{"compound": "monoclinic NaAsS₂", "space_group": "#14", "method": "DFT (r2SCAN)", "vibrational Helmholtz free energy at 50 K [meV per atom]": 34, "vibrational Helmholtz free energy at 100 K [meV per atom]": 30, "vibrational Helmholtz free energy at 200 K [meV per atom]": 11, "vibrational Helmholtz free energy at 298 K [meV per atom]": -19, "vibrational Helmholtz free energy at 600 K [meV per atom]": -151, "vibrational Helmholtz free energy at 1000 K [meV per atom]": -386}
{"compound": "rhombohedral Sr₄Te₃", "space_group": "#166", "method": "r²SCAN+rVV10", "incompressibility [GPa]": 28}
{"compound": "tetragonal InMo₄O₆", "space_group": "#127", "method": "DFT (r2SCAN)", "formation energy from the elements [eV per atom]": -1.74}
{"compound": "BaCaZnP2", "space_group": "Cmc21", "system": "C on P's site, site 4a at 0 0.16 0.55", "method": "r²SCAN+rVV10 with HSE06 band edges", "number of unpaired electrons in the 0 charge state": 1, "number of unpaired electrons in the -1 charge state": 0.00}
{"compound": "orthorhombic Li₃Sr₃Ni₄N₄", "space_group": "#71", "method": "DFT (r2SCAN)", "electronic DOS at the Fermi energy [per eV per atom]": 0.42}
{"compound": "rhombohedral Li₄Y₃ScTe₈", "space_group": "#166", "method": "r²SCAN+rVV10", "computed E_gap [eV]": 1.12}
{"compound": "olivine Mg₂SiO₄", "system": "p-type carriers", "method": "HSE06 + SOC", "thermoelectric power (TEP) at 300 K with doping of 1e+18 per cubic centimetre [μV/K]": 608, "thermoelectric power (TEP) at 300 K with doping of 1e+19 per cubic centimetre [μV/K]": 410, "thermoelectric power (TEP) at 300 K with doping of 1e+20 per cubic centimetre [μV/K]": 220, "thermoelectric power (TEP) at 300 K with doping of 1e+21 per cubic centimetre [μV/K]": 74}
{"compound": "orthorhombic Na₂Cu(OH)₄", "space_group": "#33", "method": "DFT (r2SCAN)", "site-resolved magnetic moment (Cu) [μB]": 0.68}
{"compound": "monoclinic PdRhTe", "space_group": "#11", "method": "DFT (r2SCAN)", "ε2 at 3 eV excluding the intraband (Drude) term": 12, "ε2 at 5 eV excluding the intraband (Drude) term": 6.2}
{"compound": "tetragonal Fe₂GeSi", "space_group": "#123", "method": "DFT (r2SCAN)", "C11 [GPa]": 443, "C12 [GPa]": 133, "C13 [GPa]": 139, "C33 [GPa]": 417, "C44 [GPa]": 56.3, "C66 [GPa]": 60.0}
{"compound": "tetragonal ZrNi₄As₂", "space_group": "#136", "method": "DFT (r2SCAN)", "Zr 4d orbital occupancy per atom": 3.2, "occupied Zr 4d band centre relative to EF [eV]": -2.93, "Ni 3d orbital occupancy per atom": 8.9, "occupied Ni 3d band centre relative to EF [eV]": -2.08, "As 4s orbital occupancy per atom": 1.5, "occupied As 4s band centre relative to EF [eV]": -12.85}
{"compound": "C40 TaGe₂", "method": "DFT (r2SCAN)", "formation energy from the elements [eV per atom]": -0.20}
{"compound": "orthorhombic LaCu₂Al₅", "space_group": "#71", "method": "DFT (r2SCAN)", "formation energy from the elements [eV per atom]": -0.42}
{"compound": "rhombohedral SrBiF₆", "space_group": "#166", "method": "r²SCAN+rVV10", "magnetisation μ0M [T]": 0.086, "electron spin polarisation at εF [%]": 36}
{"compound": "triclinic C₁₅H₁₄Cl₂CuN₆O₂", "space_group": "#2", "method": "r²SCAN+rVV10", "site-resolved magnetic moment (Cu) [μB]": 0.60}
{"compound": "rhombohedral Ca₂BiInO₆", "space_group": "#148", "method": "DFT (r2SCAN)", "C11 [GPa]": 241, "C12 [GPa]": 118, "C13 [GPa]": 75.6, "C33 [GPa]": 147, "C44 [GPa]": 59.6, "C14 [GPa]": -2.7}
{"compound": "orthorhombic NaCdSb(101) slab", "space_group": "#62", "system": "outermost layer NaSb, subsurface Na, from the bulk band edges", "method": "hybrid DFT (HSE06)", "surface EA [eV]": 3.06}
{"compound": "orthorhombic NbIrS₄", "space_group": "#31", "system": "at 600 K", "method": "r²SCAN+rVV10", "phonon thermal conductivity (κph) [W m⁻¹ K⁻¹]": 7.0, "kL (no isotope scattering) [W m⁻¹ K⁻¹]": 7.0, "lattice contribution to the thermal conductivity with 100 nm grains [W m⁻¹ K⁻¹]": 4.9, "lattice thermal diffusivity αL [mm²/s]": 3.4, "volumetric heat capacity at constant volume [MJ/(m³ K)]": 2.07, "Cv-weighted anharmonic phonon linewidth as % of frequency": 2.0}
{"compound": "α-TeO2", "space_group": "P41212", "system": "Sn on Te's site, in the growth that favours it most", "method": "r²SCAN with HSE06 band edges", "remark": "further charges may be stable", "formation energy at the VBM for charge state 0 [eV]": 2.27, "formation energy at the VBM for charge state -1 [eV]": 4.53, "formation energy at the VBM for charge state -2 [eV]": 6.88}
{"compound": "triclinic PbCu₂MnCl₈", "space_group": "#2", "method": "hybrid DFT (HSE06)", "computed E_gap [eV]": 0.25}
{"compound": "orthorhombic Ho₃Ru₂Ge₃", "space_group": "#63", "method": "DFT (r2SCAN)", "formation energy from the elements [eV per atom]": -0.86}
{"compound": "rhombohedral Ca₃EuBr₈", "space_group": "#166", "method": "r²SCAN+rVV10", "vibrational Helmholtz free energy at 50 K [meV per atom]": 20, "vibrational Helmholtz free energy at 100 K [meV per atom]": 13, "vibrational Helmholtz free energy at 200 K [meV per atom]": -15, "vibrational Helmholtz free energy at 298 K [meV per atom]": -55, "vibrational Helmholtz free energy at 600 K [meV per atom]": -221, "vibrational Helmholtz free energy at 1000 K [meV per atom]": -502}
{"compound": "IrPdZnIn", "space_group": "F-43m", "method": "DFT (r2SCAN)", "real part of the dielectric function at 633 nm": -3.7, "imaginary part of the dielectric function at 633 nm": 15}
{"compound": "trigonal Ba₅Nb₄O₁₅", "space_group": "#164", "method": "DD-RSH-CAM with spin-orbit coupling", "computed E_gap [eV]": 5.13, "measured": "band gap 3.85 eV (layered perovskite)"}